Computed values

PBE+D3(BJ) gives Mo2TiS5Se (space group P3m1) a cell volume (9 atoms) of 159.4 Å³. r²SCAN predicts that thallium phosphide (space group Pm3̄m, No. 221) has a cell volume of 44.84 Å³, a number of atoms in the cell of 2 and a volume per atom of 22.42 Å³. PBEsol gives magnesium silicon nitride (space group P6̄m2, No. 187) a volume of the conventional unit cell of 39.20 Å³ and a number of formula units Z of 1. optB88-vdW predicts that cubic barium zirconate (space group Pm3̄m, No. 221) has a unit cell volume of 75.36 Å³ and a number of formula units Z of 1. r²SCAN gives calcite-type indium borate a unit cell volume (hexagonal axes, 30 atoms) of 314.7 Å³. HSE06 gives CrCu3Te3Se (space group R3m) a conventional cell volume (hexagonal axes, Z = 3) of 624.8 Å³ and a volume per atom of 26.03 Å³. GFN1-xTB (tight binding) predicts that CSi₃ (space group Cm, No. 8) has a conventional cell volume of 259.6 Å³ and a number of formula units Z of 4. PBEsol gives ScVNO (space group P4/mmm, No. 123) a cell volume V (Z = 1) of 40.41 Å³ and a volume per atom of 10.10 Å³. LDA predicts that Nb₃Ga₂ (space group P4/mbm, No. 127) has a volume of the conventional unit cell of 160.3 Å³ and a number of atoms in the cell of 10. SevenNet-l3i5 (machine-learned potential) gives Zr₄As₃O (space group Cmmm, No. 65) a cell volume V (16 atoms) of 302.6 Å³ and a volume per atom of 18.91 Å³. PET-OMat-S (machine-learned potential) predicts that γ-Fe2SiO4 (space group Fd-3m) has a conventional cell volume (Z = 8) of 576.7 Å³. r2SCAN+D3(BJ)-ATM gives beryllium peroxide (space group Pa3̄, No. 205) a cell volume V of 77.80 Å³ and a number of atoms in the cell of 12. r2SCAN+D3(BJ) gives Ti2GaB3 (space group Imm2) a unit cell volume of 122.8 Å³ and a number of atoms in the cell of 12. r2SCAN+D4 predicts that Ga₂BiPO₈ (space group Cmmm, No. 65) has a volume of the conventional unit cell of 238.8 Å³ and a number of formula units Z of 2. PET-OMat-S (machine-learned potential) gives Ga2TeSSe (space group Cc) a unit-cell volume of 603.2 Å³ and a number of atoms in the cell of 20. CHGNet 0.3.0 (machine-learned potential) predicts that MgZn₂O₃ (space group P3m1, No. 156) has a cell volume of 74.22 Å³ and a number of formula units Z of 1. HISS predicts that RhBiSe (space group P2₁3, No. 198) has a volume of the unit cell of 248.0 Å³ and a number of formula units Z of 4. r²SCAN predicts that La₃Cu₄Si₄ (space group Immm, No. 71) has a unit-cell volume of 420.6 Å³ and a number of atoms in the cell of 22. r²SCAN predicts that PdAu₄ (space group Immm, No. 71) has a unit-cell volume (10 atoms) of 169.7 Å³. HSE06 gives Cd₃HgZn₂Se₆ (space group Cm, No. 8) a conventional cell volume (Z = 2) of 647.3 Å³. r2SCAN+SOC predicts that Rh₃Pt (space group P6₃/mmc, No. 194) has a unit-cell volume of 113.4 Å³ and a number of atoms in the cell of 8. r²SCAN predicts that HfMnGe (space group Pnma, No. 62) has a unit cell volume (12 atoms) of 197.8 Å³ and a volume per atom of 16.48 Å³. HSE06 gives ordered La₃NSe₁.₅S₀.₅ (space group C2, No. 5) a unit cell volume of 581.2 Å³, a number of atoms in the cell of 24 and a volume per atom of 24.22 Å³. r²SCAN gives Zn3SO2 (space group Cmc21) a unit cell volume (24 atoms) of 336.4 Å³.